Computed values

Al2MoF9 in P-3m1
functional: r2SCAN+U and HSE06
highest polar longitudinal frequency: 768 cm-1

Ba3ZnB5O10(PO4) (BZBP) in Pmn2_1
functional: r²SCAN
largest Pockels coefficient: 1.52 pm/V
largest n3r: 7.42 pm/V
largest n3r over the permittivity along the field: 0.87 pm/V

Nb2WTa5 in Imm2
functional: BEEF-vdW
density of states within about 0.2 eV of the Fermi level: 1.218 states/eV per atom

film of hexagonal Co(0001) on orthorhombic SrZnO2(001)
functional: r2SCAN+rVV10
shortest distance across: 1.97 Å
interface dipole: 1.58 eV

Er5Si3 deposited on Si(001), with Pd segregation
functional: r²SCAN
interface energy: 0.26 J/m²

Mn2I3Cl in C2/m
functional: r2SCAN+U+rVV10
electron mass (along b): 0.53 m_e
electron mass (normal to the ab plane): 30 m_e

KScTe2 in P-3m1
functional: MS2
calculated band gap: 1.19 eV

AlSb in F-43m, N on Sb's site
functional: r2SCAN+rVV10 with HSE06 band edges
transition level above valence band (0/-1): 1.24 eV
transition level below conduction band (0/-1): 0.52 eV
transition level above valence band (-1/-2): 1.58 eV
transition level below conduction band (-1/-2): 0.18 eV